First-principles data

Ru2Co2NiSi10 in R3m by MACE-MPA-0 (machine-learned potential) → conventional cell volume (hexagonal axes) 626.3 Å³, number of atoms in the cell 45
Ta₂PbBa₃O₉ in P-3m1 by r2SCAN → conventional cell volume (15 atoms) 237.8 Å³
Sr7Ga16PoTe16Se16 in P1 by HSEsol → conventional cell volume (56 atoms) 1649 Å³
IrHf₂Ge in Amm2 by r2SCAN → conventional cell volume 147.4 Å³, number of formula units Z 2
Co₂Mn₃ in R-3m by r2SCAN → conventional cell volume (hexagonal axes) 185.1 Å³, number of atoms in the cell 15
TiLuNO₂ in I2₁2₁2₁ by r2SCAN → conventional cell volume (20 atoms) 226.1 Å³, volume per atom 11.30 Å³
MoSiC₂ in P-4m2 by AM05 → conventional cell volume (4 atoms) 46.39 Å³, volume per atom 11.60 Å³
Ga₂ZnMg₃Au₂Ca₂ in C2 by PET-MAD-S 1.6 (machine-learned potential) → conventional cell volume 419.3 Å³, number of formula units Z 2
Cu₂Se in P4₃2₁2 by r2SCAN → conventional cell volume 196.1 Å³, number of formula units Z 4
AlOF in Pmmn by r2SCAN+rVV10 → conventional cell volume (Z = 2) 58.38 Å³, volume per atom 9.730 Å³
Sn₆AgCuAu₆ in R3 by r2SCAN → conventional cell volume (hexagonal axes, Z = 3) 959.1 Å³
Cd4BeS5 in I-4m2 by PBEsol → conventional cell volume (20 atoms) 447.2 Å³
CrB₄ in Immm by PBEsol → conventional cell volume 72.81 Å³, number of formula units Z 2, volume per atom 7.281 Å³
Cs4Na3Ac7O14 in R3m by r2SCAN → conventional cell volume (hexagonal axes) 1723 Å³, number of atoms in the cell 84, volume per atom 20.51 Å³
Al₂AgLiSe₄ in I-42m by BLYP → conventional cell volume (Z = 2) 414.7 Å³
Bi₁₆Al₃₁CoSb₁₆ in C2 by r2SCAN+rVV10 → conventional cell volume 3884 Å³, number of formula units Z 2
rock-salt NaI by PBE+D3(BJ) → conventional cell volume 257.9 Å³, number of formula units Z 4, volume per atom 32.24 Å³
Cl in I-43m by HSE06+D3 (remark: doubtful: two programs disagree under rev-vdW-DF2) → conventional cell volume (16 atoms) 873.1 Å³, volume per atom 54.57 Å³
SnGe₂SeTe₂ in P-3m1 by PBEsol → conventional cell volume 154.5 Å³, number of formula units Z 1
FeCo in Pm-3m by AM05 → conventional cell volume (Z = 1) 21.85 Å³
3R-WS2 in R3m by rev-vdW-DF2 → conventional cell volume (hexagonal axes, Z = 3) 161.2 Å³
Mg₂SiAl₂ in P2/m by HSE06 → conventional cell volume (5 atoms) 89.74 Å³
GaB₂N₃ in P3m1 by HSE06 → conventional cell volume (6 atoms) 45.46 Å³
GaInSrS₄ in I222 by r2SCAN → conventional cell volume 350.5 Å³, number of atoms in the cell 14